Simulation summary

* HfZrO4 (HZO) in I-4m2, (100) surface plane: DFT-r2SCAN r2SCAN-calculated energy of nondissociative adsorption of H2 -0.13 eV
* neodymium bismuth chromium oxide (Nd8BiCr7O24) in P-1: r2SCAN+U E_f -3.02 eV/atom